Simulation summary

## ε-Au3In (001) surface, 10.3 Å thick
PBEsol results
average DOS within approximately ±0.2 eV of the Fermi level: 0.360 states/eV per atom

## Ga2 Pt7 Sn1 (100) surface (I4/mmm, tetragonal), 8.1 Å thick
LDA (VWN) results
average DOS within approximately ±0.2 eV of the Fermi level: 0.540 states/eV per atom

## Ni3Ge (P63/mmc)
LDA results
average DOS within approximately ±0.2 eV of the Fermi level: 0.671 states/eV per atom

## Au3 B1 Ga2 (Pmm2, orthorhombic), with the lattice vectors of Ir3Ga2B
r²SCAN results
average DOS within approximately ±0.2 eV of the Fermi level: 0.261 states/eV per atom
Drude ħω_p (rms average over x, y and z): 6.118 eV
(ρλ)_avg over directions: 11.99 10⁻¹⁶ Ω m²

## hexagonal palladium monotelluride, sheared by +2.25% between the [0001] and [1-100] axes
r²SCAN results
average DOS within approximately ±0.2 eV of the Fermi level: 0.502 states/eV per atom
Fermi-surface average of vF: 5.903 10⁵ m/s
strain energy Es: 0.572 meV per atom
τ: 0.368 GPa

## Al1 As1 Ga3 Sb3 (P3m1, trigonal), (0001) plane strained biaxially by +2%
r²SCAN results
average DOS within approximately ±0.2 eV of the Fermi level: 0.035 states/eV per atom
strain energy Es: 8.637 meV per atom
mean in-plane stress (negative in compression): 2.471 GPa

## Al1 In1 S3 (Pm-3m, cubic)
LAK results
remark: doubtful
average DOS within approximately ±0.2 eV of the Fermi level: 0.922 states/eV per atom

## Al2 Co3 Mo3 (10-10) surface (R32, rhombohedral), 10.0 Å thick
optB88-vdW results
average DOS within approximately ±0.2 eV of the Fermi level: 0.997 states/eV per atom

## Ir7 Ni2 (P-31m, trigonal)
r2SCAN-L results
average DOS within approximately ±0.2 eV of the Fermi level: 1.252 states/eV per atom

## Nb2 Se1 (P4/nmm, tetragonal), (001) plane strained biaxially by +1%
rev-vdW-DF2 results
average DOS within approximately ±0.2 eV of the Fermi level: 0.626 states/eV per atom

## Ba1 Si3 Zn1 (I4mm, tetragonal)
HSE06 results
average DOS within approximately ±0.2 eV of the Fermi level: 0.274 states/eV per atom

## As5P3 (P3m1), +3% uniaxial strain along [11-20]
N12 results
average DOS within approximately ±0.2 eV of the Fermi level: 0.134 states/eV per atom

## Bi2InSbTe6 (Imm2), (010) surface, 6.3 Å film
PBEsol results
average DOS within approximately ±0.2 eV of the Fermi level: 0.360 states/eV per atom

## LaPdGa6 (P4/mmm)
optPBE-vdW results
remark: doubtful
average DOS within approximately ±0.2 eV of the Fermi level: 0.351 states/eV per atom

## Co1 In1 Ir1 Sc1 (110) surface (F-43m, cubic), 8.9 Å thick
r²SCAN results
average DOS within approximately ±0.2 eV of the Fermi level: 0.720 states/eV per atom

## Si2C3 (Imm2)
optB88-vdW results
average DOS within approximately ±0.2 eV of the Fermi level: 0.132 states/eV per atom

## Cu2 P1 Se4 (I-42m, tetragonal)
MS1 results
average DOS within approximately ±0.2 eV of the Fermi level: 0.859 states/eV per atom

## Al4 Hf1 Ir5 (P4/mmm, tetragonal), [001] axis strained uniaxially by +2.25%
M06-SX results
average DOS within approximately ±0.2 eV of the Fermi level: 0.107 states/eV per atom

## Pb1 V2 (I4/mmm, tetragonal)
PBEsol results
average DOS within approximately ±0.2 eV of the Fermi level: 0.679 states/eV per atom
Fermi-surface average of vF: 2.993 10⁵ m/s

## Ga6In2N (Fm-3m)
PBEsol results
remark: doubtful
average DOS within approximately ±0.2 eV of the Fermi level: 0.361 states/eV per atom

## Al3 Au1 Ge2 In3 (P-62m, hexagonal)
r²SCAN results
remark: doubtful
average DOS within approximately ±0.2 eV of the Fermi level: 0.326 states/eV per atom

## Cu1 Ga3 In1 (010) surface (P2_1/m, monoclinic), 7.8 Å thick
LDA results
average DOS within approximately ±0.2 eV of the Fermi level: 0.380 states/eV per atom

## Ge1 Mn8 (I4/mmm, tetragonal), (001) plane strained biaxially by +1.6%
HSE06 results
average DOS within approximately ±0.2 eV of the Fermi level: 0.547 states/eV per atom
strain energy Es: 5.605 meV per atom
mean in-plane stress (negative in compression): 4.695 GPa

## NbSi (Cmcm)
r²SCAN results
average DOS within approximately ±0.2 eV of the Fermi level: 0.508 states/eV per atom
Fermi-surface average of vF: 5.484 10⁵ m/s
Drude ħω_p (rms average over x, y and z): 5.518 eV
(ρλ)_avg over directions: 10.04 10⁻¹⁶ Ω m²

## NiAgAl3 (Cm)
LDA results
average DOS within approximately ±0.2 eV of the Fermi level: 0.311 states/eV per atom

## ordered YAs0.5Sb0.5 (R-3m, rhombohedral)
LDA results
average DOS within approximately ±0.2 eV of the Fermi level: 0.150 states/eV per atom

## Co1 Pt2 W1 (P4/mmm, tetragonal)
AM05+SOC results
remark: not the ground state
average DOS within approximately ±0.2 eV of the Fermi level: 1.323 states/eV per atom
largest local spin magnetic moment μ_spin: 0.168 Bohr magnetons
maximum absolute site-resolved orbital moment m_orb: 0.036 Bohr magnetons

## Ni5Ge (C2/m)
BEEF-vdW results
average DOS within approximately ±0.2 eV of the Fermi level: 1.290 states/eV per atom
DOS spin polarization near EF: -38.13 %
largest local spin magnetic moment μ_spin: 0.258 Bohr magnetons

## L12 Fe3Pt (Pm-3m, cubic), (110) plane strained biaxially by -1.2%
LDA results
average DOS within approximately ±0.2 eV of the Fermi level: 1.296 states/eV per atom
Fermi-surface average of vF: 2.816 10⁵ m/s
DOS spin polarization near EF: -40.29 %
largest local spin magnetic moment μ_spin: 2.586 Bohr magnetons
expt.: unstrained Fe3Pt (ordered fcc, Pm-3m): ordered moment = 2.7 μB (for Fe)

## Ag3 Au1 In1 Ni1 (P-6m2, hexagonal), with the lattice vectors of NiAuCu3In
LDA results
average DOS within approximately ±0.2 eV of the Fermi level: 0.331 states/eV per atom

## BaFeRhO6 (P312)
PBEsol+SOC results
remark: doubtful
average DOS within approximately ±0.2 eV of the Fermi level: 0.289 states/eV per atom
largest local spin magnetic moment μ_spin: 1.795 Bohr magnetons
maximum absolute site-resolved orbital moment m_orb: 0.015 Bohr magnetons

## Ag1 Al2 Co4 Cu1 (Cmmm, orthorhombic), (001) plane strained biaxially by +4.5%
HSE06 results
remark: doubtful: the run may have ended in a false, metastable or unconverged electronic or spin state
average DOS within approximately ±0.2 eV of the Fermi level: 0.172 states/eV per atom
DOS spin polarization near EF: 39.26 %
largest local spin magnetic moment μ_spin: 2.155 Bohr magnetons
strain energy Es: 94.20 meV per atom
mean in-plane stress (negative in compression): 4.439 GPa